Computed values

Nb7P4 [C2/m, monoclinic], (31-3) surface, terminated by NbP over P by r2SCAN => surface energy 1.97 J/m2